Simulation summary

When CuMgAs in P6$_{3}$mc is calculated with r²SCAN, the volume of the conventional unit cell is 97.98 Å³ and the number of atoms in the cell is 6.

When body-centered tetragonal In is calculated with GGA-PBEsol, the volume of the conventional unit cell (2 atoms) is 51.13 Å³.

When Al12As9SbP2 in Pm is calculated with GFN1-xTB (tight binding), the volume of the conventional unit cell (24 atoms) is 523.9 Å³ and the volume per atom is 21.83 Å³.

We ran rigid-ion Morse (force field) on Ti$_{2}$MnMgO$_{6}$ in R3 and found that its volume of the conventional unit cell (hexagonal axes, Z = 3) is 326.6 Å³.

We ran r²SCAN on MgCa$_{5}$O$_{6}$ in C2/m and found that its volume of the conventional unit cell (24 atoms) is 313.4 Å³.

When IrCoSi in P4/nmm is calculated with GGA-PBEsol, the volume of the conventional unit cell is 72.66 Å³ and the number of atoms in the cell is 6.

We ran PBE+D3(BJ) on NbW$_{3}$S$_{4}$Se$_{4}$ in P$\bar{6}$m2 and found that its volume of the conventional unit cell is 226.5 Å³, its number of atoms in the cell is 12 and its volume per atom is 18.88 Å³.

When Ga$_{2}$HgLi$_{8}$ in R$\bar{3}$m is calculated with r²SCAN, the volume of the conventional unit cell (hexagonal axes, 33 atoms) is 534.9 Å³ and the volume per atom is 16.21 Å³.